{"compound": "Cr2N", "space_group": "P2/c", "method": "r2SCAN", "total spin moment per formula unit [μB]": 0.00}
{"compound": "LaPdCd", "space_group": "P-62m, #189", "method": "r2SCAN", "total spin moment per formula unit [μB]": 0.00}